{"formula": "monoclinic HfO₂", "case": "zirconium-fluorine pair (Zr_Hf–Fᵢ)", "xc": "HSE06 hybrid DFT", "remark": "Zr_Hf–F_i(+1) can rearrange into a lower defect; the host may rearrange around Zr_Hf–F_i(0); Zr_Hf–F_i can rearrange into a lower defect", "E(+/0) - E_VBM [eV]": 0.50, "E_CBM - E(+/0) [eV]": 5.19}
{"formula": "monoclinic InAl₃N₄", "sg": "Cm", "case": "manganese substitutional on indium", "xc": "HSE06 hybrid DFT", "E(2+/+) - E_VBM [eV]": 0.31, "E_CBM - E(2+/+) [eV]": 3.19, "E(+/0) - E_VBM [eV]": 1.03, "E_CBM - E(+/0) [eV]": 2.47, "E(0/-) - E_VBM [eV]": 2.09, "E_CBM - E(0/-) [eV]": 1.41}
{"formula": "cubic In₇AlAs₈", "sg": "F4̄3m", "case": "arsenic-on-aluminum antisite defect", "xc": "r2SCAN+rVV10 with HSE06 band edges", "remark": "further charges may be stable", "E(2+/+) - E_VBM [eV]": 0.07, "E_CBM - E(2+/+) [eV]": 0.62, "E(+/0) - E_VBM [eV]": 0.39, "E_CBM - E(+/0) [eV]": 0.30}
{"formula": "cubic Cd₃BeS₄", "sg": "P4̄3m", "case": "beryllium vacancy defect", "xc": "r2SCAN with HSE06 band edges", "remark": "further charges may be stable", "E(4+/2+) - E_VBM [eV]": 0.14, "E_CBM - E(4+/2+) [eV]": 2.62, "E(-/2-) - E_VBM [eV]": 1.25, "E_CBM - E(-/2-) [eV]": 1.51}
{"formula": "cubic La₃Cu₃Sb₄", "sg": "I4̄3d", "case": "copper vacancy defect", "xc": "r2SCAN with HSE06 band edges", "E(0/-) - E_VBM [eV]": 0.02, "E_CBM - E(0/-) [eV]": 0.51}
{"formula": "orthorhombic Mg₂(SeO₃)F₂", "sg": "Pnma", "case": "nitrogen substitutional on oxygen, Wyckoff site 4c, atomic coordinates 0.16, 0.25, 0.1", "xc": "HSE06 hybrid DFT", "E(+/0) - E_VBM [eV]": 0.33, "E_CBM - E(+/0) [eV]": 6.48, "E(0/-) - E_VBM [eV]": 3.04, "E_CBM - E(0/-) [eV]": 3.77}
{"formula": "orthorhombic Sc₂TeS₂", "sg": "Immm", "case": "nitrogen substitutional on tellurium", "xc": "HSE06 hybrid DFT", "E(0/-) - E_VBM [eV]": 0.01, "E_CBM - E(0/-) [eV]": 1.52}
{"formula": "tetragonal Hf₃SiO₈", "sg": "I4̄2m", "case": "oxygen self-interstitial", "xc": "r2SCAN with HSE06 band edges", "E(2+/+) - E_VBM [eV]": 0.22, "E_CBM - E(2+/+) [eV]": 6.10, "E(+/0) - E_VBM [eV]": 1.09, "E_CBM - E(+/0) [eV]": 5.22, "E(0/2-) - E_VBM [eV]": 2.48, "E_CBM - E(0/2-) [eV]": 3.84}
{"formula": "orthorhombic Sr₄RhTaO₈", "sg": "Cmmm", "case": "lanthanum substitutional on strontium, Wyckoff position 4i (0, 0.35, 0)", "xc": "HSE06 hybrid DFT", "E(+/0) - E_VBM [eV]": 2.88, "E_CBM - E(+/0) [eV]": 0.62, "E(0/-) - E_VBM [eV]": 3.11, "E_CBM - E(0/-) [eV]": 0.39}
{"formula": "rhombohedral In₃GaO₆", "sg": "R3̄", "case": "gallium self-interstitial", "xc": "HSE06 hybrid DFT", "remark": "further charges may be stable", "E(3+/2+) - E_VBM [eV]": 2.79, "E_CBM - E(3+/2+) [eV]": 0.21, "E(2+/+) - E_VBM [eV]": 2.90, "E_CBM - E(2+/+) [eV]": 0.09, "E(+/0) - E_VBM [eV]": 2.97, "E_CBM - E(+/0) [eV]": 0.02}
{"formula": "orthorhombic BaTi₂O₅", "sg": "Pnma", "case": "titanium self-interstitial", "xc": "HSE06 hybrid DFT", "E(4+/3+) - E_VBM [eV]": 3.32, "E_CBM - E(4+/3+) [eV]": 1.21}
{"formula": "P-Cu₂MoS₄", "case": "hydrogen interstitial defect", "xc": "HSE06 hybrid DFT", "E(+/0) - E_VBM [eV]": 0.83, "E_CBM - E(+/0) [eV]": 1.00}
{"formula": "monoclinic La₂ScAlO₆", "sg": "P2₁/c", "case": "oxygen vacancy defect, crystallographic site 4e, x/a = 0.19, y/b = 0.01, z/c = 0.26", "xc": "DD-RSH-CAM", "E(2+/+) - E_VBM [eV]": 3.92, "E_CBM - E(2+/+) [eV]": 3.01, "E(+/0) - E_VBM [eV]": 4.82, "E_CBM - E(+/0) [eV]": 2.12, "E(0/-) - E_VBM [eV]": 6.51, "E_CBM - E(0/-) [eV]": 0.42}
{"formula": "orthorhombic BaSiN₂", "sg": "Cmce", "case": "barium vacancy defect", "xc": "HSE06 hybrid DFT", "remark": "further charges may be stable", "E(-/2-) - E_VBM [eV]": 0.49, "E_CBM - E(-/2-) [eV]": 3.63}
{"formula": "Er2HfS5", "sg": "Pnma", "case": "F on S's site, site 8d at 0.1 0.04 0.66", "xc": "HSE06 hybrid DFT", "remark": "4f levels left out", "E(+/0) - E_VBM [eV]": 2.05, "E_CBM - E(+/0) [eV]": 0.03}
{"formula": "trigonal BaAg₂MgV₂O₈", "sg": "P3̄", "case": "oxygen vacancy defect, on the 6g position, fractional coordinates 0.09, 0.33, 0.68", "xc": "HSE06 hybrid DFT", "E(2+/+) - E_VBM [eV]": 2.13, "E_CBM - E(2+/+) [eV]": 2.29, "E(+/0) - E_VBM [eV]": 2.63, "E_CBM - E(+/0) [eV]": 1.80, "E(0/-) - E_VBM [eV]": 3.27, "E_CBM - E(0/-) [eV]": 1.15}
{"formula": "monoclinic Ag₂Ga₂Se₃S", "sg": "C2", "case": "fluorine substitutional on selenium, site at 0 0.72 0, multiplicity 2, Wyckoff letter a", "xc": "r2SCAN with HSE06 band edges", "E(+/-) - E_VBM [eV]": 1.34, "E_CBM - E(+/-) [eV]": 0.30}
{"formula": "orthorhombic BaF₂", "case": "sodium substitutional on barium", "xc": "r2SCAN with HSE06 band edges", "remark": "further charges may be stable", "E(0/-) - E_VBM [eV]": 2.38, "E_CBM - E(0/-) [eV]": 6.74}
{"formula": "melt-quenched amorphous AlN", "case": "gadolinium substitutional on aluminum, averaged over sites", "xc": "HSE06 hybrid DFT", "remark": "this method failed its lab check in oxides; a learned potential made the glass; the carrier often lies away from the defect", "E(+/0) - E_VBM [eV]": 0.41, "E_CBM - E(+/0) [eV]": 3.11, "E(0/-) - E_VBM [eV]": 3.33, "E_CBM - E(0/-) [eV]": 0.19}
{"formula": "monoclinic Pt₂SnS₆", "sg": "C2/m", "case": "hydrogen interstitial defect", "xc": "r2SCAN+rVV10 with HSE06 band edges", "E(+/0) - E_VBM [eV]": 1.24, "E_CBM - E(+/0) [eV]": 0.69, "E(0/-) - E_VBM [eV]": 1.33, "E_CBM - E(0/-) [eV]": 0.59}
{"formula": "triclinic NaPO₃", "sg": "P1̄", "case": "oxygen vacancy defect, Wyckoff position 2i (0.13, 0.73, 0.51)", "xc": "DD-RSH-CAM", "remark": "further charges may be stable", "E(2+/0) - E_VBM [eV]": 5.00, "E_CBM - E(2+/0) [eV]": 5.43}
{"formula": "orthorhombic Ca2Si", "sg": "Pnma", "case": "Pr on Ca's site, site 4c at 0.15 0.25 0.58", "xc": "r2SCAN with HSE06 band edges", "remark": "further charges may be stable; 4f levels left out", "E(+/0) - E_VBM [eV]": 0.70, "E_CBM - E(+/0) [eV]": 0.01}
{"formula": "zinc-blende SiGe", "sg": "F4̄3m", "case": "vacancy-vacancy pair (Vac_Ge–Vac_Si), ordered alloy", "xc": "r2SCAN meta-GGA", "remark": "v_Ge–v_Si(0) can rearrange into a lower defect; v_Ge–v_Si can rearrange into a lower defect", "E(+/0) - E_VBM [eV]": -0.02, "E(0/-) - E_VBM [eV]": 0.19}
{"formula": "orthorhombic Li₂PdO₂", "sg": "Immm", "case": "hydrogen interstitial defect", "xc": "r2SCAN with HSE06 band edges", "E(+/0) - E_VBM [eV]": 1.97, "E_CBM - E(+/0) [eV]": 1.22, "E(0/-) - E_VBM [eV]": 2.42, "E_CBM - E(0/-) [eV]": 0.77}
{"formula": "β-InSe", "sg": "P63/mmc", "case": "F on Se's site", "xc": "HSE06 hybrid DFT", "remark": "further charges may be stable", "E(+/-) - E_VBM [eV]": 0.95, "E_CBM - E(+/-) [eV]": 0.25}
{"formula": "orthorhombic BaHgSe₂", "sg": "Pmc2₁", "case": "barium vacancy defect, site at 0 0.39 0.32, multiplicity 2, Wyckoff letter a", "xc": "HSE06 hybrid DFT", "remark": "further charges may be stable", "E(2+/2-) - E_VBM [eV]": 0.55, "E_CBM - E(2+/2-) [eV]": 1.02}
{"formula": "monoclinic V₂WO₈", "sg": "Cm", "case": "vanadium self-interstitial", "xc": "r2SCAN with HSE06 band edges", "remark": "further charges may be stable", "E(5+/4+) - E_VBM [eV]": 2.24}
{"formula": "rhombohedral LiTbSe₂", "sg": "R3̄m", "case": "zirconium substitutional on terbium", "xc": "r2SCAN with HSE06 band edges", "remark": "further charges may be stable; 4f levels left out", "E(+/0) - E_VBM [eV]": 1.85, "E_CBM - E(+/0) [eV]": 0.46}
{"formula": "α-ZnP₂", "sg": "P4₃2₁2", "case": "carbon substitutional on phosphorus, on the 8b lattice site at 0.01, 0.02, 0.37", "xc": "HSE06 hybrid DFT", "E(0/-) - E_VBM [eV]": 0.45, "E_CBM - E(0/-) [eV]": 1.70}
{"formula": "orthorhombic CaZr₂TeO₈", "sg": "Cmmm", "case": "nickel substitutional on zirconium", "xc": "r2SCAN with HSE06 band edges", "E(2+/+) - E_VBM [eV]": 0.69, "E_CBM - E(2+/+) [eV]": 3.25, "E(-/2-) - E_VBM [eV]": 1.90, "E_CBM - E(-/2-) [eV]": 2.04}
{"formula": "hexagonal Dy₂O₃", "case": "carbon substitutional on oxygen, site at 0 0 0, multiplicity 1, Wyckoff letter a", "xc": "r2SCAN with HSE06 band edges", "remark": "further charges may be stable; 4f levels left out", "E(4+/3+) - E_VBM [eV]": 2.29, "E_CBM - E(4+/3+) [eV]": 3.46, "E(3+/0) - E_VBM [eV]": 2.51, "E_CBM - E(3+/0) [eV]": 3.24, "E(0/-) - E_VBM [eV]": 2.75, "E_CBM - E(0/-) [eV]": 2.99}
{"formula": "trigonal GaAlN₂", "sg": "P3m1", "case": "magnesium substitutional on gallium", "xc": "r2SCAN with HSE06 band edges", "remark": "further charges may be stable", "E(0/-) - E_VBM [eV]": 0.73, "E_CBM - E(0/-) [eV]": 3.48}